* Sn₂PuTlCl₈ [No. 2]: r2SCAN+U site moments (Pu) 4.72 μB